Calculated properties

Within r²SCAN+rVV10 shifted to the HSE06 gap, CdCl6InY (space group No. 163) is found to have a refractive index at long wavelengths of 1.84, an electronic permittivity of 3.40, a refractive index at 589 nm of 1.90, a birefringence at long wavelengths of 0.004, a birefringence at 589 nm of 0.003 and a Abbe number of 22.

Within r2SCAN, lead antimonate (space group No. 46) is found to have a bulk modulus of 127 GPa.

Within PBEsol, AlAsBGa2Sb3 (space group No. 6) is found to have a bulk modulus of 63 GPa.

BiCa3I3 (space group No. 221) was studied in r²SCAN+rVV10, where its energy above hull equals 10 meV/atom, its cohesive energy equals 3.52 eV/atom, its density equals 4.57 g/cm³ and its formation energy with spin-orbit coupling equals -1.564 eV/atom.

AlIn2Pd9 (space group No. 71) (+1.6% biaxial strain in the (001) plane) was studied in PBEsol, where its lowest optical phonon at the zone centre (negative if imaginary) equals 58.55 cm⁻¹.

Within r²SCAN+rVV10, AgBiCl6Tl (space group No. 5) is found to have an energy above hull of 64 meV/atom, a cohesive energy of 2.76 eV/atom, a density of 4.51 g/cm³ and a formation energy with spin-orbit coupling of -0.922 eV/atom.

CaMg2Pd (space group No. 63) was studied in r2SCAN, where its absorption of a small sphere in water (400 to 700 nm) equals 34 μm²/μm³ and its absorption of a small sphere in water (700 to 1350 nm) equals 3.1 μm²/μm³.

Within LDA, Ba2O6RuSn (space group No. 123) (remark: doubtful) is found to have a largest spin moment on one atom of 0.000 μB.

Within HSE06, melt-quenched amorphous Mg14.29Al28.57O57.14 (remark: a learned potential made the glass) is found to have a calculated gap with tail states of 5.17 eV.

Cu3S2TaTe2 (space group No. 35) was studied in r2SCAN, where its rms displacement at 298 K (Te, a) equals 0.088 Å, its rms displacement at 298 K (Te, b) equals 0.108 Å, its rms displacement at 298 K (Te, c) equals 0.103 Å, its rms displacement at 298 K (S, a) equals 0.104 Å, its rms displacement at 298 K (S, b) equals 0.095 Å and its rms displacement at 298 K (S, c) equals 0.101 Å.

Electrons as charge carriers in AuI7Pb2 (space group No. 2) was studied in HSE06 + SOC, where its highest power factor over relaxation time (300 K) equals 26 ×10¹⁰ W/(m K² s), its highest power factor over relaxation time (600 K) equals 38 ×10¹⁰ W/(m K² s) and its highest power factor over relaxation time (900 K) equals 38 ×10¹⁰ W/(m K² s).

AsBa2LaO6 (space group No. 225) was studied in r2SCAN, where its shear modulus equals 65.1 GPa, its Young's modulus equals 169 GPa, its Poisson ratio equals 0.30, its density equals 6.52 g/cm³, its hydrostatic bulk modulus equals 140 GPa and its universal anisotropy index equals 0.37.

Within PET-OMat-S (machine-learned potential), Fe2NbNi8 (space group No. 12) is found to have a formation energy of -0.11 eV/atom.

Within r2SCAN, ScMgGaSn (space group Pmmm) is found to have an elastic constant (C11) of 139 GPa, an elastic constant (C12) of 40.5 GPa, an elastic constant (C13) of 50.0 GPa, an elastic constant (C22) of 109 GPa, an elastic constant (C23) of 39.4 GPa and an elastic constant (C33) of 101 GPa.

The point defect H_i in BaP8 (space group No. 2) was studied in HSE06, where its transition level above valence band (+1/-1) equals 1.05 eV and its transition level below conduction band (+1/-1) equals 0.40 eV.

ZrTaTe4 (space group P-3m1) was studied in r²SCAN+rVV10, where its mean Bader charge (Zr) equals 1.69 e, its mean Bader charge (Ta) equals 1.34 e and its mean Bader charge (Te) equals -0.76 e.

Within r2SCAN, Rh4Al21 (space group Cmce) is found to have a resistivity times mean free path along worst axis of 163 ×10⁻¹⁶ Ω m².

CHf4N3 (space group No. 47) was studied in HISS, where its lowest optical phonon at the zone centre (negative if imaginary) equals 112.6 cm⁻¹.

Within HSE06, RhVO4 (space group P43) is found to have a formation energy of -1.72 eV/atom.

The point defect Co_Ga in Ba2GaInO5 (space group No. 74) was studied in r²SCAN with HSE06 band edges, where its unpaired electrons (charge +1) equals 5, its unpaired electrons (charge 0) equals 4 and its unpaired electrons (charge -1) equals 3.

Within r2SCAN, CuO3Ta (space group No. 167) is found to have a volume of 11.0 Å³/atom.

gold difluoride (space group No. 71) was studied in r²SCAN+rVV10, where its vibrational free energy (50 K) equals 39 meV/atom, its vibrational free energy (100 K) equals 34 meV/atom, its vibrational free energy (200 K) equals 16 meV/atom, its vibrational free energy (298 K) equals -12 meV/atom, its vibrational free energy (600 K) equals -140 meV/atom and its vibrational free energy (1000 K) equals -368 meV/atom.

beta-K2SO4-type potassium selenate was studied in r2SCAN, where its gap slope with pressure equals 97.0 meV/GPa, its calculated gap slope with log volume equals -2.77 eV, its calculated least direct gap slope with log volume equals -2.77 eV and its hydrostatic bulk modulus equals 28.6 GPa.

AgCuO4Ru (space group No. 74) was studied in r2SCAN, where its mean spins with what they induce (Cu) equals 0.61 μB and its mean spins with what they induce (Ru) equals 2.6 μB.